IrCuPt4 (space group I422); MS-PBEl; D(E) averaged from about 0.2 eV below to about 0.2 eV above EF: 1.127 states/eV per atom
Ni2CuAl2 (space group P3m1); optB88-vdW; D(E) averaged from about 0.2 eV below to about 0.2 eV above EF: 0.556 states/eV per atom
PtPdFe3 (space group I4mm); r2SCAN meta-GGA; D(E) averaged from about 0.2 eV below to about 0.2 eV above EF: 0.670 states/eV per atom; spin polarization around the Fermi energy: -62.72 %; largest atomic spin magnetic moment: 3.051 μB
Y5TiN6 (space group C2/m), (010) surface, 15.1 Å film; HISS+SOC; D(E) averaged from about 0.2 eV below to about 0.2 eV above EF: 0.201 states/eV per atom
BaMgAl3 (space group I-4m2), +1% uniaxial strain along [100]; MS-PBEl; D(E) averaged from about 0.2 eV below to about 0.2 eV above EF: 0.340 states/eV per atom; strain-induced change in total energy: 0.540 meV/atom; longitudinal stress in uniaxial tension (+) or compression (−): 0.699 GPa
Mn2RuPd6 (space group Fmmm); N12 (remark: doubtful); D(E) averaged from about 0.2 eV below to about 0.2 eV above EF: 1.085 states/eV per atom; spin polarization around the Fermi energy: 37.45 %; largest atomic spin magnetic moment: 3.362 μB
V2Co3Pd (space group C2); DFT (PBEsol); D(E) averaged from about 0.2 eV below to about 0.2 eV above EF: 1.342 states/eV per atom; spin polarization around the Fermi energy: -33.00 %; largest atomic spin magnetic moment: 0.849 μB
HfNb2Si2C5 (space group R3m); optPBE-vdW (remark: doubtful: the average over energy may be far from the value at the Fermi level itself, and can even change the other way); D(E) averaged from about 0.2 eV below to about 0.2 eV above EF: 0.387 states/eV per atom
Nb3Co4Zn (space group R-3m); HSE06 hybrid DFT; D(E) averaged from about 0.2 eV below to about 0.2 eV above EF: 0.441 states/eV per atom; spin polarization around the Fermi energy: 33.68 %; largest atomic spin magnetic moment: 1.786 μB
2H-NbS2 (space group P63/mmc), -2.4% biaxial strain in the (0001) plane; r2SCAN+D3(BJ); D(E) averaged from about 0.2 eV below to about 0.2 eV above EF: 0.803 states/eV per atom; strain-induced change in total energy: 18.14 meV/atom; avg. in-plane stress (+ = tension): -6.726 GPa
Mg3Ti4Al (space group P4/mmm), cell parameters taken from Mg3Sc4Al; rSCAN; D(E) averaged from about 0.2 eV below to about 0.2 eV above EF: 0.926 states/eV per atom; spin polarization around the Fermi energy: 17.09 %; largest atomic spin magnetic moment: 1.095 μB
NbN (space group Fm-3m), under 1.5 GPa; rSCAN (remark: doubtful); D(E) averaged from about 0.2 eV below to about 0.2 eV above EF: 0.431 states/eV per atom
Ta3CrAl2C2 (space group P3m1), (0001) in-plane biaxial strain of +3%; DFT-LDA; D(E) averaged from about 0.2 eV below to about 0.2 eV above EF: 0.436 states/eV per atom; strain-induced change in total energy: 24.64 meV/atom; avg. in-plane stress (+ = tension): 9.117 GPa
YFe2Ge2 (space group I4/mmm), +2.25% biaxial strain in the (001) plane; MVS; D(E) averaged from about 0.2 eV below to about 0.2 eV above EF: 0.806 states/eV per atom; spin polarization around the Fermi energy: -61.14 %; largest atomic spin magnetic moment: 2.544 μB
rhombohedral V2O3; DFT-LDA; D(E) averaged from about 0.2 eV below to about 0.2 eV above EF: 0.715 states/eV per atom; spin polarization around the Fermi energy: 56.29 %; largest atomic spin magnetic moment: 1.288 μB; vs measured: ordered moment 1.2 μB (for V)
Ag4CdN2 (space group R-3m); r2SCAN+D4; D(E) averaged from about 0.2 eV below to about 0.2 eV above EF: 0.252 states/eV per atom